Compound & Space group & Theory & High-frequency relative permittivity & Refr. index & Refractive index anisotropy (Δn) & Normal-incidence reflectivity from ε_∞ & Electronic polarizability [Å³ per formula unit] \\
\hline
Sr2CrZrO6 & No. 87 & HSE06 hybrid DFT & 4.96 & 2.23 & 0.122 & 0.145 & 17.0 \\